Computed values

Task: estimate the r2SCAN+D3(BJ)-ATM result for InSn in I4₁/amd.
Answer: unit cell volume 210.9 Å³, number of atoms in the cell 8 and volume per atom 26.37 Å³

Q: What does DFT (r2SCAN) give for Ca₂Ni₃As in R3̄m?
A: The unit cell volume (hexagonal axes) is 285.8 Å³, the number of formula units Z is 3 and the volume per atom is 15.88 Å³.

Q: What does SCAN give for MgRuCoSi in F4̄3m?
A: The unit cell volume is 192.7 Å³ and the number of atoms in the cell is 16.

Task: estimate the DFT-LDA result for MgIn2GeO6 in P-6m2.
Answer: unit cell volume 115.1 Å³, number of atoms in the cell 10 and volume per atom 11.51 Å³

Task: estimate the hybrid DFT (HSE06) result for Zr₄PtAg in P4/mmm.
Answer: unit cell volume 124.0 Å³ and number of formula units Z 1

Q: What does DFT (r2SCAN) give for Sr2MnTeO6 in Fm-3m (remark: not the ground state)?
A: The unit cell volume (40 atoms) is 520.0 Å³ and the volume per atom is 13.00 Å³.

Task: estimate the DFT (PBE) result for PbSiGe₂ in R3m.
Answer: unit cell volume (hexagonal axes, 12 atoms) 327.5 Å³ and volume per atom 27.29 Å³

Task: estimate the DFT (PBEsol) result for Gd3O in P6322.
Answer: unit cell volume 184.1 Å³ and number of formula units Z 2

Task: estimate the DFT (PBE) result for LaBi₂O₄I in P4/mmm.
Answer: unit cell volume (Z = 1) 161.0 Å³

Q: What does rSCAN give for SiIn in P6₃mc?
A: The unit cell volume is 107.3 Å³, the number of formula units Z is 2 and the volume per atom is 26.82 Å³.

Q: What does r2SCAN+rVV10 give for Fe2ScSbS5 in P21/m?
A: The unit cell volume is 366.7 Å³ and the number of formula units Z is 2.

Q: What does DFT (r2SCAN) give for NaPb₂BiO₆ in R3?
A: The unit cell volume (hexagonal axes, Z = 3) is 434.7 Å³.

Task: estimate the DFT-LDA result for tetragonal BiOBr in P4/nmm.
Answer: unit cell volume (6 atoms) 118.9 Å³

Task: estimate the DFT (r2SCAN) result for Ti5Mo4Ru in P4/mmm.
Answer: unit cell volume (10 atoms) 154.1 Å³

Q: What does r2SCAN+rVV10 give for TiSi₂N₄ in P3̄m1?
A: The unit cell volume is 71.26 Å³, the number of formula units Z is 1 and the volume per atom is 10.18 Å³.

Q: What does PBE+D3 give for Ga₃InSb₄ in P4̄3m?
A: The unit cell volume is 246.3 Å³ and the number of atoms in the cell is 8.